Computed values

| Crystal | Space group | Theory | Result |
|---|---|---|---|
| Sc6ReO12 | R-3, No. 148 | r2SCAN | MFA critical temperature T_c 1.6 K; Weiss temperature θ_W -0.80 K; magnon bandwidth 1.1 meV |
| CoWO3F2 | Cmcm, No. 63 | r2SCAN+U | MFA critical temperature T_c 18 K; Weiss temperature θ_W -20 K |
| RaSr2Mn2Si4O14 | C2, No. 5 | r2SCAN+U | MFA critical temperature T_c 117 K; Weiss temperature θ_W 117 K; magnon bandwidth 32 meV |
| TiVMnN | I4mm, No. 107 | r2SCAN | MFA critical temperature T_c 2880 K; Weiss temperature θ_W -2600 K |
| Zr3Cr2Mn7 | R-3m, No. 166 | r2SCAN | MFA critical temperature T_c 1730 K; Weiss temperature θ_W -2480 K; magnon bandwidth 451 meV |
| CsTiAt3 | P63/mmc | r2SCAN | MFA critical temperature T_c 373 K; Weiss temperature θ_W -314 K |
| Zn4MnOS4 | Cm, No. 8 | r2SCAN | MFA critical temperature T_c 320 K; Weiss temperature θ_W -350 K; magnon bandwidth 32 meV; largest spin-wave velocity 18 km s⁻¹ |